Computed values

[DFT (r2SCAN)] MgZnO2 (space group C2/m): volume of the unit cell (16 atoms) = 152.2 Å³
[GFN1-xTB (tight binding)] B7N2P3As2 (space group R3m): volume of the unit cell (hexagonal axes) = 446.8 Å³, number of atoms in the cell = 42
[r2SCAN+rVV10] Hg2CaCl6 (space group C2/m): volume of the unit cell = 493.4 Å³, number of formula units Z = 2, volume per atom = 27.41 Å³
[DFT (r2SCAN)] Ni4TiP2 (space group P4_2/mnm): volume of the unit cell = 161.3 Å³, number of atoms in the cell = 14, volume per atom = 11.52 Å³
[GFN1-xTB (tight binding)] ordered GaAs0.5P0.5 (space group P-4m2): volume of the unit cell = 185.7 Å³, number of atoms in the cell = 8, volume per atom = 23.22 Å³
[DFT (r2SCAN)] ScPd2Cu3 (space group C2/c): volume of the unit cell = 337.2 Å³, number of atoms in the cell = 24
[OFR2] GaPtNb6 (space group Pm-3): volume of the unit cell (8 atoms) = 135.5 Å³
[DFT (r2SCAN)] Sn2Co2Ge (space group P-6m2): volume of the unit cell = 89.05 Å³, number of atoms in the cell = 5
[PBE+U] Fe2Pb2O7 (space group Ima2): volume of the unit cell = 563.6 Å³, number of atoms in the cell = 44
[PET-OMAD-S (machine-learned potential)] MgAgAs-type SnAuSc: volume of the unit cell = 264.0 Å³, number of atoms in the cell = 12
[DFT (r2SCAN)] K3VO4 (potassium orthovanadate) (space group P2_13): volume of the unit cell = 564.2 Å³, number of formula units Z = 4, volume per atom = 17.63 Å³
[MS2] Ba3GeS5 (space group Pnma): volume of the unit cell (36 atoms) = 997.9 Å³
[r2SCAN+rVV10] KMnHO (space group Cc): volume of the unit cell (16 atoms) = 242.6 Å³, volume per atom = 15.16 Å³
[DFT-PBEsol] AgRh2Zr2 (space group P4/mbm): volume of the unit cell = 176.9 Å³, number of formula units Z = 2
[DFT (r2SCAN)] IrBa4 (space group I4_1/amd): volume of the unit cell = 960.2 Å³, number of atoms in the cell = 20
[PET-MAD-S 1.6 (machine-learned potential)] CdHgSeTe (space group P3m1): volume of the unit cell (8 atoms) = 258.8 Å³